| Crystal | Symmetry | Theory | Density of electronic states at εF [per eV per atom] |
|---|---|---|---|
| Ru₂Rh₃Pt | Cmcm | r²SCAN | 1.08 |
| Nb₄C₂SbP | P6̄m2 | r²SCAN | 0.46 |
| Sr₂Rh₂Ga₃ | C2/m | r²SCAN | 0.38 |
| ZrPd₂Cd | Fm3̄m | r²SCAN | 0.61 |
| Pd₅B₂ | C2/c | r²SCAN | 0.31 |
| Dy4CrGa12 | Im-3m | r²SCAN | 0.31 |
| Sc₂CoAl₄Si₂ | I4/mmm | r²SCAN | 0.23 |
| LaRuSn | Pnma | r²SCAN | 0.66 |
| CoRh₄CuGa₂ | P4/mmm | r²SCAN | 0.46 |
| Ba₃Hg₁₀In | Immm | r²SCAN | 0.45 |
| KRh₂SbP | I4mm | r²SCAN | 0.27 |
| LuNi4As2 | P42/mnm | r²SCAN | 0.64 |
| BaCa₂IrO₅ | Immm | r²SCAN | 0.21 |
| Ca₂ZnRuO₆ | C2/m | r²SCAN | 0.44 |
| YbZn₂ | Imma | r²SCAN | 0.85 |
| Hf₄Nb₂In₃C₃ | C2/c | r²SCAN | 0.42 |
| Ca₂MgNi₄Sb₃ | P4̄m2 | r²SCAN | 0.51 |
| Sr₂RhPdBi₂ | Ibam | r2SCAN+rVV10 | 0.78 |
| Ag₂HgF₅ | C2/c | r²SCAN | 0.11 |
| La₅Zn₂Ga | I4/mcm | r²SCAN | 0.88 |
| Hf2TaSi2 | P4/mbm | r²SCAN | 0.31 |
| Sc₂Ru₅AlSi₂ | P4/mbm | r²SCAN | 0.60 |
| HfPdPt₂ | P4/mmm | r²SCAN | 0.084 |
| NiPd₂Zn₅ | I4/mmm | r²SCAN | 0.36 |